First-principles data

Tl2YNpO6 (Fm-3m, No. 225) by DFT-r2SCAN => calculated smallest direct gap including spin–orbit coupling (SOC) 0.20 eV
LiPbRhF6 (P-31c) by DFT-r2SCAN => calculated smallest direct gap including spin–orbit coupling (SOC) 2.28 eV
InGeTe3 (P-31m, No. 162) by r²SCAN+rVV10 => calculated smallest direct gap including spin–orbit coupling (SOC) 0.71 eV
Hg2GeO4 (Fddd, No. 70) by DFT-r2SCAN => calculated smallest direct gap including spin–orbit coupling (SOC) 1.59 eV
PbZrO3 (Pba2) by DFT-r2SCAN => calculated smallest direct gap including spin–orbit coupling (SOC) 3.22 eV
Cs2TlAs (Amm2, No. 38) by r²SCAN+rVV10 => calculated smallest direct gap including spin–orbit coupling (SOC) 0.37 eV
AuRhCl4 (C2/c, No. 15) by r²SCAN+rVV10 => calculated smallest direct gap including spin–orbit coupling (SOC) 2.01 eV
Re2Sb4O13 (P-1, No. 2) by r²SCAN+rVV10 => calculated smallest direct gap including spin–orbit coupling (SOC) 2.99 eV
LiCaBiF6 (P-31c, No. 163) by DFT-r2SCAN => calculated smallest direct gap including spin–orbit coupling (SOC) 4.67 eV
In2HfF6 (C2/m) by r²SCAN+rVV10 => calculated smallest direct gap including spin–orbit coupling (SOC) 3.11 eV
La2HgS4 (C2/m, No. 12) by r²SCAN+rVV10 => calculated smallest direct gap including spin–orbit coupling (SOC) 2.45 eV